{"formula": "copper uranate", "sg": "P2₁/c, monoclinic", "xc": "DFT-r2SCAN", "mean force-constant self-term for Cu [N/m]": 200, "mean force-constant self-term for U [N/m]": 605, "mean force-constant self-term for O [N/m]": 175}
{"formula": "SrCdB₂O₅", "sg": "C2/c, monoclinic", "xc": "DFT-r2SCAN", "mean force-constant self-term for Sr [N/m]": 120, "mean force-constant self-term for Cd [N/m]": 141, "mean force-constant self-term for B [N/m]": 615, "mean force-constant self-term for O [N/m]": 330}
{"formula": "PbInBr₃", "sg": "P2₁/m, monoclinic", "xc": "r2SCAN+rVV10", "mean force-constant self-term for Pb [N/m]": 60, "mean force-constant self-term for In [N/m]": 19, "mean force-constant self-term for Br [N/m]": 34}
{"formula": "monazite-type LaAsO4", "sg": "P21/c", "xc": "DFT-r2SCAN", "mean force-constant self-term for La [N/m]": 170, "mean force-constant self-term for As [N/m]": 796, "mean force-constant self-term for O [N/m]": 250}
{"formula": "barium cadmium pyrophosphate", "sg": "P-1, triclinic", "xc": "DFT-r2SCAN", "mean force-constant self-term for Ba [N/m]": 96, "mean force-constant self-term for Cd [N/m]": 138, "mean force-constant self-term for P [N/m]": 999, "mean force-constant self-term for O [N/m]": 341}
{"formula": "lutetium pyrosilicate", "sg": "P2₁/c, monoclinic", "xc": "DFT-r2SCAN", "mean force-constant self-term for Lu [N/m]": 258, "mean force-constant self-term for Si [N/m]": 731, "mean force-constant self-term for O [N/m]": 310}
{"formula": "Mn2InTaO6", "sg": "R3", "xc": "r2SCAN+U", "mean force-constant self-term for Mn [N/m]": 136, "mean force-constant self-term for In [N/m]": 263, "mean force-constant self-term for Ta [N/m]": 463, "mean force-constant self-term for O [N/m]": 193}
{"formula": "1T-HfTe2", "sg": "P-3m1", "xc": "r2SCAN+rVV10", "mean force-constant self-term for Hf [N/m]": 112, "mean force-constant self-term for Te [N/m]": 100}
{"formula": "KBS₂O₈", "sg": "P4/ncc, tetragonal", "xc": "DFT-r2SCAN", "mean force-constant self-term for K [N/m]": 34, "mean force-constant self-term for B [N/m]": 486, "mean force-constant self-term for S [N/m]": 1284, "mean force-constant self-term for O [N/m]": 418}
{"formula": "InTa₇O₁₉", "sg": "P-6c2, hexagonal", "xc": "DFT-r2SCAN", "mean force-constant self-term for In [N/m]": 116, "mean force-constant self-term for Ta [N/m]": 496, "mean force-constant self-term for O [N/m]": 247}
{"formula": "InP₂S₆", "sg": "R3, rhombohedral", "xc": "r2SCAN+rVV10", "mean force-constant self-term for In [N/m]": 95, "mean force-constant self-term for P [N/m]": 309, "mean force-constant self-term for S [N/m]": 141}
{"formula": "Y₂Sn₅", "sg": "Pmmn, orthorhombic", "xc": "DFT-r2SCAN", "mean force-constant self-term for Y [N/m]": 97, "mean force-constant self-term for Sn [N/m]": 82}
{"formula": "Sc2SiO5", "sg": "I41/amd", "xc": "DFT-r2SCAN", "mean force-constant self-term for Sc [N/m]": 262, "mean force-constant self-term for Si [N/m]": 691, "mean force-constant self-term for O [N/m]": 266}
{"formula": "IrAsS₄", "sg": "C2/m, monoclinic", "xc": "r2SCAN+rVV10", "mean force-constant self-term for Ir [N/m]": 375, "mean force-constant self-term for As [N/m]": 195, "mean force-constant self-term for S [N/m]": 167}
{"formula": "Ca₂Mg₂CuP₃", "sg": "P6₃/mmc, hexagonal", "xc": "DFT-r2SCAN", "mean force-constant self-term for Ca [N/m]": 75, "mean force-constant self-term for Mg [N/m]": 113, "mean force-constant self-term for Cu [N/m]": 71, "mean force-constant self-term for P [N/m]": 124}
{"formula": "LaScSi", "sg": "I4/mmm, tetragonal", "xc": "DFT-r2SCAN", "mean force-constant self-term for La [N/m]": 82, "mean force-constant self-term for Sc [N/m]": 81, "mean force-constant self-term for Si [N/m]": 83}
{"formula": "ZrTaVO₆", "sg": "P4₂nm, tetragonal", "xc": "r2SCAN+U", "mean force-constant self-term for Zr [N/m]": 310, "mean force-constant self-term for Ta [N/m]": 424, "mean force-constant self-term for V [N/m]": 277, "mean force-constant self-term for O [N/m]": 208}
{"formula": "bismuth indate", "sg": "Pnma, orthorhombic", "xc": "DFT-r2SCAN", "mean force-constant self-term for Bi [N/m]": 196, "mean force-constant self-term for In [N/m]": 239, "mean force-constant self-term for O [N/m]": 140}
{"formula": "Eu2MgSi2O7", "sg": "P-421m", "xc": "DFT-r2SCAN", "mean force-constant self-term for Eu [N/m]": 107, "mean force-constant self-term for Mg [N/m]": 231, "mean force-constant self-term for Si [N/m]": 740, "mean force-constant self-term for O [N/m]": 289}
{"formula": "CuAs2O6", "sg": "C2/m", "xc": "DFT-r2SCAN", "mean force-constant self-term for Cu [N/m]": 136, "mean force-constant self-term for As [N/m]": 589, "mean force-constant self-term for O [N/m]": 286}
{"formula": "InAlO₃", "sg": "Pnma, orthorhombic", "xc": "DFT-r2SCAN", "mean force-constant self-term for In [N/m]": 258, "mean force-constant self-term for Al [N/m]": 298, "mean force-constant self-term for O [N/m]": 236}
{"formula": "MgZnO2", "sg": "P3m1", "xc": "DFT-r2SCAN", "mean force-constant self-term for Mg [N/m]": 218, "mean force-constant self-term for Zn [N/m]": 176, "mean force-constant self-term for O [N/m]": 208}
{"formula": "LaAuSn", "sg": "P6₃mc, hexagonal", "xc": "DFT-r2SCAN", "mean force-constant self-term for La [N/m]": 90, "mean force-constant self-term for Au [N/m]": 66, "mean force-constant self-term for Sn [N/m]": 113}
{"formula": "InAl₂Sb₃", "sg": "Cc, monoclinic", "xc": "r2SCAN+rVV10", "mean force-constant self-term for In [N/m]": 117, "mean force-constant self-term for Al [N/m]": 130, "mean force-constant self-term for Sb [N/m]": 142}